| Crystal | Space group | Case | Theory | Result |
|---|---|---|---|---|
| W7MoSe16 | P-6m2 | F on Se's site, site 6n at 0.5 0.5 0.37 | r²SCAN+rVV10 with HSE06 band edges | ZPL (e⁻ capture at q = +1) 0.89 eV; Franck-Condon shift dFC for capture of an electron by a center of charge +1 0.32 eV; mean energy of the phonons coupled to electron capture by a center of charge +1 28 meV; Huang–Rhys factor S (lower bound, electron capture, q = +1) 11.5; classical NMP barrier (e⁻ capture, initial charge state +1) 0.25 eV; vertical emission energy for radiative electron capture by the +1 state 0.57 eV |
| ordered ScIn0.5Al0.5 | I4/mmm | - | r2SCAN | computed band-gap energy 0.00 eV |
| BaSrPd4Si2 | P-6m2 | - | r2SCAN | mean atomic volume 21.9 Å³ per atom |
| Ga2Pd4La2Ca | C2/m | - | r2SCAN | average Bader charge of Ca 1.43 e; average Bader charge of La 1.40 e; average Bader charge of Pd -1.01 e; average Bader charge of Ga -0.09 e |
| Mn2TiS4 | Cm | -1.6% biaxial strain in the (001) plane | WC | electronic DOS in a window of about ±0.2 eV centered on the Fermi energy 0.637 states/eV per atom; spin polarization near EF -4.81 %; largest atomic spin magnetic moment 4.104 Bohr magnetons |
| Li3CuZr2S6 | C2/m | - | r2SCAN | electron effective mass along b 0.50 m_e; electron effective mass at 4° from [101] 0.65 m_e; electron effective mass at 3° from [10−1] 3.1 m_e |
| SrMg2Bi2 | I4/mmm | +2% biaxial strain in the (001) plane, other dimensions held | SevenNet-l3i5+D3(BJ) (machine-learned potential) | energy relative to the unstrained structure 4.883 meV atom⁻¹; avg. in-plane stress (+ = tension) 1.223 GPa |
| SnHfS4 | P2/m | - | r²SCAN and r²SCAN+rVV10 | highest polar LO phonon frequency 342 1/cm |